DFT results

Bi<sub>2</sub>LuO<sub>4</sub>Br [P4/mmm], temperature: 300 K by r2SCAN meta-GGA -> phononic part of the thermal conductivity 6.1 W/m·K, phonon thermal conductivity of the isotopically pure crystal 6.1 W/m·K, lattice thermal conductivity including grain-boundary scattering (100 nm grains) 4.4 W/m·K, thermal diffusivity α (lattice only) 2.9 mm²/s, C<sub>V</sub>/V 2.07 MJ/(m³ K), mode-heat-capacity-weighted average anharmonic linewidth as a percentage of frequency 3.0
RbTaCl<sub>6</sub> (rubidium tantalum chloride) [C2/c], temperature: 300 K by r2SCAN+rVV10 -> lattice thermal conductivity along the a axis 0.48 W/m·K, b-direction phonon thermal conductivity k<sub>ph</sub> 0.42 W/m·K, κ<sub>L</sub> along c 0.44 W/m·K